| compound | space group | method | root-mean-square displacement of Mg along one axis at 0 K [Å] | root-mean-square displacement of Ti along one axis at 0 K [Å] | root-mean-square displacement of Rh along one axis at 0 K [Å] | root-mean-square displacement of Al along one axis at 0 K [Å] |
|---|---|---|---|---|---|---|
| MgTiRhAl | F-43m | DFT (r2SCAN) | 0.054 | 0.041 | 0.036 | 0.050 |